| Formula | Space group | Theory | Remark | Result |
|---|---|---|---|---|
| La₉Pd₅Pt | P1 | SevenNet-l3i5 (machine-learned potential) | - | volume of the unit cell 425.0 Å³; number of atoms in the cell 15 |
| Li₈SrMgB₄O₁₂ | P2/m | MACE-MPA-0 (machine-learned potential) | - | volume of the unit cell 266.5 Å³; number of atoms in the cell 26 |
| Na₂Ba₂OTe₂ | Pccm | r2SCAN+rVV10 | - | volume of the unit cell (14 atoms) 449.1 Å³ |
| Mn4Pd4Ge | I4/mmm | GGA-PBEsol | not the ground state | volume of the unit cell 253.3 Å³; number of formula units Z 2; volume per atom 14.07 Å³ |
| TiVMo₂O₆ | R3 | CHGNet 0.3.0 (machine-learned potential) | doubtful: it relaxed to a cell whose proportions differ from the given one's by over 8% | volume of the unit cell (hexagonal axes) 355.5 Å³; number of atoms in the cell 30; volume per atom 11.85 Å³ |
| GaSi₄C₄N | C2 | r²SCAN | - | volume of the unit cell (40 atoms) 419.2 Å³; volume per atom 10.48 Å³ |
| La₂SnO₅ | Pbam | r²SCAN | - | volume of the unit cell 217.9 Å³; number of formula units Z 2 |
| TaNb₃C₂N₂ | P3m1 | BEEF-vdW | - | volume of the unit cell 90.32 Å³; number of formula units Z 1 |